Calculated properties

At the r²SCAN level, orthorhombic MgGaRhO4 (Imma, no. 74) shows a highest lattice vibrational frequency of 739 cm^-1, a highest long-wavelength LO phonon frequency ω_LO of 739 cm^-1, an average phonon frequency ⟨ω⟩ of 405 cm^-1, a Debye temperature Θ_D based on the mean phonon frequency ⟨ω⟩ of 778 K, a maximum phonon gap of 0 cm^-1 and a vibrational zero-point energy of 75.4 meV/atom.
According to r²SCAN, monoclinic Ag2Sc2GeO6 (C2/m, no. 12) has a highest lattice vibrational frequency of 691 cm^-1, a highest long-wavelength LO phonon frequency ω_LO of 691 cm^-1, an average phonon frequency ⟨ω⟩ of 342 cm^-1, a Debye temperature Θ_D based on the mean phonon frequency ⟨ω⟩ of 657 K, a maximum phonon gap of 0 cm^-1 and a vibrational zero-point energy of 63.6 meV/atom.
At the r2SCAN+U level, Mg14CoMnO16 (P4/mmm) shows a highest lattice vibrational frequency of 692 cm^-1, a highest long-wavelength LO phonon frequency ω_LO of 683 cm^-1, an average phonon frequency ⟨ω⟩ of 384 cm^-1, a Debye temperature Θ_D based on the mean phonon frequency ⟨ω⟩ of 736 K, a maximum phonon gap of 0 cm^-1 and a vibrational zero-point energy of 71.4 meV/atom.
At the r2SCAN+rVV10 level, cubic AgSc5Te8 (F-43m, no. 216) shows a highest lattice vibrational frequency of 257 cm^-1, a highest long-wavelength LO phonon frequency ω_LO of 257 cm^-1, an average phonon frequency ⟨ω⟩ of 129 cm^-1, a Debye temperature Θ_D based on the mean phonon frequency ⟨ω⟩ of 247 K, a maximum phonon gap of 16 cm^-1 and a vibrational zero-point energy of 24.0 meV/atom.
At the r²SCAN level, hexagonal calcium hydroxychloride (P6_3mc, no. 186) shows a highest lattice vibrational frequency of 3754 cm^-1, a highest long-wavelength LO phonon frequency ω_LO of 3754 cm^-1, an average phonon frequency ⟨ω⟩ of 588 cm^-1, a Debye temperature Θ_D based on the mean phonon frequency ⟨ω⟩ of 1127 K, a maximum phonon gap of 3007 cm^-1 and a vibrational zero-point energy of 109.3 meV/atom.
According to r2SCAN+U, BaCoP2O7 (P-1) has a highest lattice vibrational frequency of 1254 cm^-1, a highest long-wavelength LO phonon frequency ω_LO of 1254 cm^-1, an average phonon frequency ⟨ω⟩ of 467 cm^-1, a Debye temperature Θ_D based on the mean phonon frequency ⟨ω⟩ of 897 K, a maximum phonon gap of 135 cm^-1 and a vibrational zero-point energy of 86.9 meV/atom.
At the r²SCAN level, hexagonal Zr3O (P6_322, no. 182) shows a highest lattice vibrational frequency of 434 cm^-1, an average phonon frequency ⟨ω⟩ of 225 cm^-1, a Debye temperature Θ_D based on the mean phonon frequency ⟨ω⟩ of 432 K, a maximum phonon gap of 121 cm^-1, a vibrational zero-point energy of 41.8 meV/atom and a constant-volume specific heat (Cv, 298 K) of 0.307 kJ/(kg K).
According to r²SCAN, BaCa2Y6O12 (P-6) has a highest lattice vibrational frequency of 635 cm^-1, a highest long-wavelength LO phonon frequency ω_LO of 633 cm^-1, an average phonon frequency ⟨ω⟩ of 291 cm^-1, a Debye temperature Θ_D based on the mean phonon frequency ⟨ω⟩ of 558 K, a maximum phonon gap of 35 cm^-1 and a vibrational zero-point energy of 54.1 meV/atom.
At the r2SCAN+rVV10 level, K2CaZrSe4 (P2/m) shows a highest lattice vibrational frequency of 263 cm^-1, a highest long-wavelength LO phonon frequency ω_LO of 263 cm^-1, an average phonon frequency ⟨ω⟩ of 138 cm^-1, a Debye temperature Θ_D based on the mean phonon frequency ⟨ω⟩ of 266 K, a maximum phonon gap of 0 cm^-1 and a vibrational zero-point energy of 25.7 meV/atom.